Crystal	Theory	Result
Ga0.6875In0.3125As/AlAs grown on In0.25Al0.75As(001)	HSE06 + spin-orbit coupling	electron barrier from Ga0.6875In0.3125As into AlAs 0.503 eV; hole barrier from Ga0.6875In0.3125As into AlAs 0.520 eV; theoretical energy gap of Ga0.6875In0.3125As 0.801 eV; theoretical energy gap of AlAs 1.82 eV
β-Ga1.25Al0.75O3/β-AlGaO3 grown on β-AlGaO3(001)	a dielectric-dependent hybrid + spin-orbit coupling	electron barrier from β-Ga1.25Al0.75O3 into β-AlGaO3 0.281 eV; theoretical energy gap of β-Ga1.25Al0.75O3 5.99 eV; theoretical energy gap of β-AlGaO3 6.35 eV